compound  symmetry  functional  conduction-band effective mass [mₑ]
SiSbSe3  R-3, no. 148  r2SCAN+D3(BJ)  0.18
CoV2O6·2H2O  Pnma, no. 62  r2SCAN+U  8.50